DFT results

* Br2 Ge1 H6 Si1 [Pmc2_1]: r2SCAN+D4 volume of the unit cell 352.2 Å³, number of formula units Z 2
* C5 Nb1 Si3 Ti1 [P3m1]: SevenNet-0 (machine-learned potential) volume of the unit cell (10 atoms) 116.7 Å³